Simulation summary

crystal & symmetry & theory & remark & E − E$_{ZB}$ [meV per atom] \\
\hline
gallium arsenide & P6$_3$/mmc & WC & doubtful: it includes the strain energy of another functional's geometry & 278.1 \\
B1 beryllium telluride & - & RPA@r²SCAN & - & 605.4 \\
AlP & P42/mnm & DFT (PBEsol) & - & 70.68 \\